Computed values

Compound, Space group, Theory, Result
monoclinic Tl2Ga2Te3 (thallium gallium telluride), "C2/m, monoclinic", r2SCAN+rVV10, "electrons per atom (filled shells, Te 5s) 1.7; band centre from the Fermi level (filled shells, Te 5s) -11.88 eV; electrons per atom (filled shells, Te 5p) 4.3; band centre from the Fermi level (filled shells, Te 5p) -3.28 eV"
bcc iron, "Im-3m, cubic", r2SCAN+SOC, "orbital moments (spins along a, Fe) 0.037 μB"